DFT results

Formula, Space group, Theory, Remark, Result
NaHoCr2O8, I-4m2, r²SCAN, -, unit cell volume 312.0 Å³; number of atoms in the cell 24; volume per atom 13.00 Å³
Fe₄Na₃O₈, R-3m, r2SCAN+U, -, "conventional cell volume (hexagonal axes, Z = 3) 504.5 Å³; volume per atom 11.21 Å³"
C₅H₁₁MnNO₆, Cc, r2SCAN+U+rVV10, -, volume of the unit cell (Z = 4) 884.2 Å³
Ir₃CsO₆, P-31m, r²SCAN, -, cell volume V 179.0 Å³; number of formula units Z 1
Zn₂LaSrSi₂, C2/m, SOGGA, -, volume of the conventional unit cell (12 atoms) 266.6 Å³; volume per atom 22.22 Å³
ZrSrSb, I4/mmm, SevenNet-l3i5 (machine-learned potential), -, volume of the unit cell (12 atoms) 355.3 Å³
HgLiRbKF₆, F-43m, GGA-PBEsol, -, unit cell volume (40 atoms) 592.8 Å³; volume per atom 14.82 Å³
CdZnBa, C2/m, r2SCAN+SOC, -, cell volume (12 atoms) 343.7 Å³
Co₃SbO₆, R3, r2SCAN+U, -, "unit cell volume (hexagonal axes, 30 atoms) 311.7 Å³"
MnSe, R-3m, r²SCAN, -, "unit cell volume (hexagonal axes, Z = 3) 119.6 Å³"
ordered CaSn₀.₅Si₀.₅As₂, I-4, BEEF-vdW, -, volume of the conventional unit cell 447.8 Å³; number of atoms in the cell 16; volume per atom 27.98 Å³
Mg₃GeO, Imma, LDA, -, unit-cell volume (20 atoms) 296.8 Å³
CrCo3, I4/mmm, GGA-PBEsol, doubtful, unit-cell volume 81.79 Å³; number of formula units Z 2
ordered ScTe₀.₅Se₀.₅, R3m, r2SCAN+rVV10, -, "cell volume V (hexagonal axes, 12 atoms) 268.8 Å³"
Sr₆TeS₄, Cmcm, r2SCAN+rVV10, -, conventional cell volume (Z = 4) 1331 Å³
CdAg₂GeS₄, Pna2₁, r²SCAN, -, conventional cell volume (Z = 4) 737.9 Å³
GeTi₂O₆, C2, rigid-ion Morse (force field), doubtful, unit-cell volume 332.5 Å³; number of atoms in the cell 18
MgIn4P4O, P-43m, GGA-PBEsol, -, cell volume 202.9 Å³; number of formula units Z 1; volume per atom 20.29 Å³
LiBiTe2, P3m1, r2SCAN+rVV10, -, volume of the unit cell 128.1 Å³; number of atoms in the cell 4; volume per atom 32.03 Å³
Pb4Sn2Mg2Te7S, P1, r²SCAN, -, unit-cell volume (16 atoms) 504.7 Å³; volume per atom 31.54 Å³
ZnTaNbO6, Pbcn, HSE, -, volume of the unit cell 408.2 Å³; number of formula units Z 4
Cd7Ag, Fm-3m, PET-OMat-S (machine-learned potential), -, volume of the unit cell 697.5 Å³; number of formula units Z 4
GaBiSb₂S₆, R3m, rVV10, -, "unit cell volume (hexagonal axes, Z = 3) 723.8 Å³; volume per atom 24.13 Å³"
Ni₂LiGe, Immm, PET-OMat-S (machine-learned potential), -, cell volume V 90.96 Å³; number of atoms in the cell 8
HgNa₅S₃, C2/c, r²SCAN, -, cell volume 849.2 Å³; number of formula units Z 4; volume per atom 23.59 Å³
ZrHf₂Se₄Te₂, C2/m, rev-vdW-DF2, -, unit cell volume 487.1 Å³; number of formula units Z 2
CdMnTe2, P4/mmm, GGA-PBEsol, not the ground state, volume of the unit cell 101.1 Å³; number of atoms in the cell 4
TlFeCO₆Se, R-3, r2SCAN+U+rVV10, -, unit cell volume (hexagonal axes) 830.4 Å³; number of formula units Z 6
ordered Ga₀.₅Al₀.₅P₀.₅As₀.₅, Pmm2, LDA, -, cell volume 84.85 Å³; number of atoms in the cell 4
AlRh₃, I4/mmm, GGA-PBEsol, -, cell volume V 108.0 Å³; number of formula units Z 2; volume per atom 13.50 Å³
Ti₂Ba₃O₇, I4/mmm, HSE, -, cell volume V (24 atoms) 338.9 Å³
WV₃Li₂O₈, C2/m, r2SCAN+U, -, cell volume V 300.4 Å³; number of formula units Z 2